First-principles data

Calculations on orthorhombic MgAl2SiO6 in Cmcm with r2SCAN meta-GGA yield a unit cell volume of 747.2 Å³ and a number of formula units Z of 8. Calculations on cubic NiO in Fm-3m with DFT (PBEsol) (remark: not the ground state) yield a unit cell volume of 69.55 Å³, a number of atoms in the cell of 8 and a volume per atom of 8.694 Å³. With r2SCAN+rVV10, we obtain for monoclinic Ba2GaSe4 in P2_1/c a unit cell volume (Z = 8) of 1701 Å³. With DFT-LDA, we obtain for In2NAs in P-4m2 a unit cell volume of 162.6 Å³ and a number of formula units Z of 2. Calculations on rhombohedral Zn2SSe in R3m with vdW-DF-cx yield a unit cell volume (hexagonal axes) of 252.7 Å³ and a number of formula units Z of 3. Calculations on 4H-PbI2 with PET-MAD-S 1.6+D3(BJ) (machine-learned potential) yield a unit cell volume (Z = 2) of 255.9 Å³. Calculations on orthorhombic GaAlO3 in Pnma with MACE-MPA-0 (machine-learned potential) yield a unit cell volume (Z = 4) of 182.1 Å³. With MACE-MPA-0 (machine-learned potential), we obtain for Mg2Y in P6/mmm a unit cell volume (Z = 1) of 79.83 Å³. With PBE0, we obtain for rhombohedral CaHfO3 in R3c a unit cell volume (hexagonal axes) of 391.2 Å³, a number of formula units Z of 6 and a volume per atom of 13.04 Å³. Calculations on ScHf4 in I4/m with DFT (PBEsol) yield a unit cell volume (10 atoms) of 216.9 Å³. Calculations on HfZrO4 in P-4m2 with DFT (PBEsol) yield a unit cell volume (6 atoms) of 65.79 Å³ and a volume per atom of 10.97 Å³. Calculations on RbMnF4 in P4/mbm with r2SCAN+U yield a unit cell volume (Z = 2) of 195.1 Å³. Calculations on tetragonal Ca2Ni2O5 in P4/mmm with PET-OMAD-S (machine-learned potential) yield a unit cell volume (Z = 1) of 98.67 Å³. With r2SCAN meta-GGA, we obtain for orthorhombic LaMn5Ge3 in Cmcm a unit cell volume (Z = 4) of 646.9 Å³ and a volume per atom of 17.97 Å³. With rVV10, we obtain for zinc-blende BeSe in F-43m a unit cell volume of 140.9 Å³ and a number of atoms in the cell of 8. Calculations on cubic RbAgF3 in Pm-3m with DFT (PBEsol) yield a unit cell volume of 81.33 Å³ and a number of atoms in the cell of 5.